{"formula": "Ge3Si2C", "sg": "P3m1", "xc": "GFN1-xTB (tight binding)", "density of states N(E) averaged over approximately EF ± 0.2 eV [states/eV per atom]": 0.133, "Hill-averaged shear modulus GH [GPa]": 17.78, "polycrystalline Young's modulus (Hill) [GPa]": 49.88, "elastic modulus C11 [GPa]": 102.2, "elastic modulus C12 [GPa]": 90.90, "elastic modulus C13 [GPa]": 55.36}
{"formula": "HB3O5", "sg": "P2_1", "xc": "r2SCAN meta-GGA", "G [GPa]": 140, "Young modulus [GPa]": 326}